{"formula": "Rh3Y4", "sg": "R-3m, no. 166", "xc": "PBEsol", "unit cell volume (hexagonal axes, Z = 3) [Å³]": 458.9}
{"formula": "NbTaBN", "sg": "Cmcm, no. 63", "xc": "PBE", "volume of the conventional unit cell [Å³]": 177.3, "number of formula units Z": 4, "volume per atom [Å³]": 11.08}